Computed values

| Crystal | Symmetry | Method | Result |
|---|---|---|---|
| Ba4MgC4N8F2 | P2_1/c | r²SCAN | electric field gradient V_zz at Mg 0.45 ×10²¹ V/m²; (V_xx − V_yy)/V_zz at the Mg site 0.39; Mg NQCC (absolute value) 2.18 MHz; highest ν_NQR(Mg) 0.634 MHz; electric field gradient V_zz at F 0.85 ×10²¹ V/m²; (V_xx − V_yy)/V_zz at the F site 0.25 |
| Sn5Zn2Ca5 | Immm | r²SCAN | number of 3d electrons per zinc atom in filled states 10; zinc 3d band centre (filled states only, Fermi level at zero) -7.54 eV; number of 5s electrons per tin atom in filled states 1.7; tin 5s band centre (filled states only, Fermi level at zero) -7.23 eV; number of 5p electrons per tin atom in filled states 3.8; tin 5p band centre (filled states only, Fermi level at zero) -2.03 eV |